With hybrid DFT (HSE06), we obtain for PdLaSb [#216] a cell volume V of 315.9 Å³ and a number of atoms in the cell of 12.
Calculations on Ba4MgIn [P4/mmm] with DFT (r2SCAN) yield a unit cell volume of 295.3 Å³ and a number of formula units Z of 1.
With hybrid DFT (HSE06), we obtain for CuSrBSe3 [#4] a volume of the unit cell (12 atoms) of 293.6 Å³.
With DFT (r2SCAN), we obtain for Be4CsAs3 [#123] a unit cell volume of 151.2 Å³ and a number of atoms in the cell of 8.
With DFT (r2SCAN), we obtain for Ga14Ca13 [#12] a unit-cell volume (54 atoms) of 1293 Å³.
With DFT-PBE, we obtain for Zr2GeSiO8 [#82] a unit-cell volume (24 atoms) of 251.2 Å³.
Calculations on InBAlN3 [P3m1] with DFT-PBEsol yield a unit cell volume of 125.8 Å³ and a number of atoms in the cell of 12.
Calculations on Cu2Pt2Ir3Mn [#123] with DFT (r2SCAN) yield a volume of the unit cell (8 atoms) of 110.3 Å³ and a volume per atom of 13.79 Å³.